Computed values

r2SCAN+rVV10 gives KAuTe [Cmcm] a density of 5.98 g/cm³, an energy above competing phases of 40 meV/atom and a cohesive energy of 3.10 eV/atom.